Computed values

With r2SCAN, we obtain for BaIn4Ga (Cmcm) an unscreened free-carrier plasma energy ħω_p of 4.60 eV, a smallest principal Drude plasma energy ħω_p of 4.14 eV, a lowest plasmon energy of 10.71 eV, a LSPR quality factor −ε′/ε″ (λ = 633 nm) of 0.75, a solar absorptance of an opaque sample of 26 % and a fraction of daylight transmitted by a 10-nm-thick film of 20 %.
Calculations on orthorhombic Ir6SnZn5 (Immm) with r2SCAN yield an unscreened free-carrier plasma energy ħω_p of 6.40 eV, a smallest principal Drude plasma energy ħω_p of 6.09 eV, a lowest plasmon energy of 19.60 eV, a solar absorptance of an opaque sample of 38 %, a fraction of daylight transmitted by a 10-nm-thick film of 31 % and a spectral width of the hyperbolic regime of 0.00 eV.
Calculations on orthorhombic Sr3Tl5 (Cmcm) with r2SCAN yield an unscreened free-carrier plasma energy ħω_p of 2.77 eV, a smallest principal Drude plasma energy ħω_p of 2.56 eV, a lowest plasmon energy of 9.91 eV, a LSPR quality factor −ε′/ε″ (λ = 633 nm) of 0.87, a solar absorptance of an opaque sample of 31 % and a fraction of daylight transmitted by a 10-nm-thick film of 33 %.
Calculations on cubic OSc6Sn2 (Fm-3m) with r2SCAN yield an unscreened free-carrier plasma energy ħω_p of 2.58 eV, a lowest plasmon energy of 13.97 eV, a solar absorptance of an opaque sample of 51 %, a fraction of daylight transmitted by a 10-nm-thick film of 37 % and an average interband ε₂ between 800 and 2500 nm of 32.
With r2SCAN, we obtain for orthorhombic AlCu6Ge (Pmm2) an unscreened free-carrier plasma energy ħω_p of 7.31 eV, a smallest principal Drude plasma energy ħω_p of 6.61 eV, a lowest plasmon energy of 16.89 eV, a LSPR quality factor −ε′/ε″ (λ = 633 nm) of 1.1, a solar absorptance of an opaque sample of 26 % and a fraction of daylight transmitted by a 10-nm-thick film of 38 %.
Calculations on tetragonal CrIr6Mn (P4/mmm) with r2SCAN yield an unscreened free-carrier plasma energy ħω_p of 5.87 eV, a smallest principal Drude plasma energy ħω_p of 5.46 eV, a solar absorptance of an opaque sample of 30 %, a fraction of daylight transmitted by a 10-nm-thick film of 9 %, a spectral width of the hyperbolic regime of 0.00 eV and an average interband ε₂ between 800 and 2500 nm of 61.
Calculations on HfTaCo (Ima2) with r2SCAN yield an unscreened free-carrier plasma energy ħω_p of 2.66 eV, a smallest principal Drude plasma energy ħω_p of 2.30 eV, a lowest plasmon energy of 19.41 eV, a LSPR quality factor −ε′/ε″ (λ = 633 nm) of 0.11, a solar absorptance of an opaque sample of 37 % and a fraction of daylight transmitted by a 10-nm-thick film of 18 %.
Calculations on Eu2PBr (R-3m) with r2SCAN+rVV10 yield an unscreened free-carrier plasma energy ħω_p of 0.84 eV, a smallest principal Drude plasma energy ħω_p of 0.69 eV, a lowest plasmon energy of 12.58 eV, a solar absorptance of an opaque sample of 76 %, a fraction of daylight transmitted by a 10-nm-thick film of 69 % and a spectral width of the hyperbolic regime of 0.00 eV.
Calculations on cubic CuSSe (P213) with r2SCAN yield an unscreened free-carrier plasma energy ħω_p of 3.96 eV, a lowest plasmon energy of 1.74 eV, an energy width of the transparent range above the plasmon of 0.00 eV, a solar absorptance of an opaque sample of 56 %, a fraction of daylight transmitted by a 10-nm-thick film of 66 % and an average interband ε₂ between 800 and 2500 nm of 11.
Calculations on orthorhombic Ge4Pd4Tm3 (Immm) with r2SCAN yield an unscreened free-carrier plasma energy ħω_p of 3.13 eV, a smallest principal Drude plasma energy ħω_p of 2.59 eV, a lowest plasmon energy of 15.75 eV, a solar absorptance of an opaque sample of 52 %, a fraction of daylight transmitted by a 10-nm-thick film of 28 % and a spectral width of the hyperbolic regime of 0.00 eV.
Calculations on monoclinic Al2CuPd8 (C2/m) with r2SCAN yield an unscreened free-carrier plasma energy ħω_p of 4.85 eV, a smallest principal Drude plasma energy ħω_p of 4.14 eV, a LSPR quality factor −ε′/ε″ (λ = 633 nm) of 0.47, a solar absorptance of an opaque sample of 35 %, a fraction of daylight transmitted by a 10-nm-thick film of 27 % and a spectral width of the hyperbolic regime of 0.00 eV.
With r2SCAN, we obtain for tetragonal La2P3Rh4Sn (P-4m2) an unscreened free-carrier plasma energy ħω_p of 3.52 eV, a smallest principal Drude plasma energy ħω_p of 2.92 eV, a lowest plasmon energy of 15.90 eV, a solar absorptance of an opaque sample of 48 %, a fraction of daylight transmitted by a 10-nm-thick film of 31 % and a spectral width of the hyperbolic regime of 0.00 eV.
With r2SCAN, we obtain for orthorhombic Ga2RhSc (Cmcm) an unscreened free-carrier plasma energy ħω_p of 4.97 eV, a smallest principal Drude plasma energy ħω_p of 4.70 eV, a lowest plasmon energy of 15.66 eV, a LSPR quality factor −ε′/ε″ (λ = 633 nm) of 0.26, a solar absorptance of an opaque sample of 41 % and a fraction of daylight transmitted by a 10-nm-thick film of 33 %.
With r2SCAN, we obtain for tetragonal Al2FeMgRh4 (P4/mmm) an unscreened free-carrier plasma energy ħω_p of 4.23 eV, a smallest principal Drude plasma energy ħω_p of 3.79 eV, a lowest plasmon energy of 19.48 eV, a solar absorptance of an opaque sample of 45 %, a fraction of daylight transmitted by a 10-nm-thick film of 20 % and a spectral width of the hyperbolic regime of 0.00 eV.
With r2SCAN, we obtain for hexagonal Ba2Ca3Si7 (P-62m) an unscreened free-carrier plasma energy ħω_p of 2.34 eV, a smallest principal Drude plasma energy ħω_p of 1.01 eV, a lowest plasmon energy of 12.27 eV, a solar absorptance of an opaque sample of 58 %, a fraction of daylight transmitted by a 10-nm-thick film of 36 % and a spectral width of the hyperbolic regime of 0.20 eV.
With r2SCAN, we obtain for rhombohedral As3Sc8SiTe4 (R-3m) an unscreened free-carrier plasma energy ħω_p of 3.52 eV, a smallest principal Drude plasma energy ħω_p of 2.61 eV, a lowest plasmon energy of 16.83 eV, a solar absorptance of an opaque sample of 61 %, a fraction of daylight transmitted by a 10-nm-thick film of 41 % and a spectral width of the hyperbolic regime of 0.19 eV.
With r2SCAN, we obtain for monoclinic S6SrY5 (C2/m) an unscreened free-carrier plasma energy ħω_p of 4.93 eV, a smallest principal Drude plasma energy ħω_p of 4.50 eV, a lowest plasmon energy of 2.75 eV, an energy width of the transparent range above the plasmon of 1.36 eV, a LSPR quality factor −ε′/ε″ (λ = 633 nm) of 3.9 and a solar absorptance of an opaque sample of 26 %.
Calculations on Zr5Cu4Zn (P4/mmm) with r2SCAN yield an unscreened free-carrier plasma energy ħω_p of 3.43 eV, a smallest principal Drude plasma energy ħω_p of 2.78 eV, a lowest plasmon energy of 14.05 eV, a LSPR quality factor −ε′/ε″ (λ = 633 nm) of 0.13, a solar absorptance of an opaque sample of 43 % and a fraction of daylight transmitted by a 10-nm-thick film of 29 %.
With r2SCAN, we obtain for rhombohedral AgMg3Sr2 (R-3m) an unscreened free-carrier plasma energy ħω_p of 4.37 eV, a smallest principal Drude plasma energy ħω_p of 4.28 eV, a lowest plasmon energy of 9.02 eV, a LSPR quality factor −ε′/ε″ (λ = 633 nm) of 2.0, a solar absorptance of an opaque sample of 23 % and a fraction of daylight transmitted by a 10-nm-thick film of 48 %.
With r2SCAN, we obtain for tetragonal CuLaP2Rh (I-4m2) an unscreened free-carrier plasma energy ħω_p of 3.81 eV, a smallest principal Drude plasma energy ħω_p of 3.62 eV, a lowest plasmon energy of 15.92 eV, an interband transition threshold of 0.37 eV, a solar absorptance of an opaque sample of 48 % and a fraction of daylight transmitted by a 10-nm-thick film of 29 %.
With r2SCAN, we obtain for K2AgPdF6 (Fm-3m) an unscreened free-carrier plasma energy ħω_p of 2.03 eV, a lowest plasmon energy of 1.33 eV, an energy width of the transparent range above the plasmon of 0.00 eV, a solar absorptance of an opaque sample of 71 %, a fraction of daylight transmitted by a 10-nm-thick film of 63 % and an average interband ε₂ between 800 and 2500 nm of 2.0.
With r2SCAN, we obtain for cubic GaGeRu2 (Fm-3m) an unscreened free-carrier plasma energy ħω_p of 7.10 eV, a lowest plasmon energy of 1.68 eV, an energy width of the transparent range above the plasmon of 0.00 eV, a solar absorptance of an opaque sample of 40 %, a fraction of daylight transmitted by a 10-nm-thick film of 33 % and an average interband ε₂ between 800 and 2500 nm of 4.6.
Calculations on PrRuSi (P4/nmm) with r2SCAN yield an unscreened free-carrier plasma energy ħω_p of 3.59 eV, a smallest principal Drude plasma energy ħω_p of 3.35 eV, a lowest plasmon energy of 7.93 eV, a solar absorptance of an opaque sample of 50 %, a fraction of daylight transmitted by a 10-nm-thick film of 26 % and a spectral width of the hyperbolic regime of 0.00 eV.
With r2SCAN, we obtain for Ru4Ga3B2 (P4/mmm) an unscreened free-carrier plasma energy ħω_p of 3.43 eV, a smallest principal Drude plasma energy ħω_p of 2.81 eV, a lowest plasmon energy of 21.73 eV, a solar absorptance of an opaque sample of 50 %, a fraction of daylight transmitted by a 10-nm-thick film of 30 % and a spectral width of the hyperbolic regime of 0.00 eV.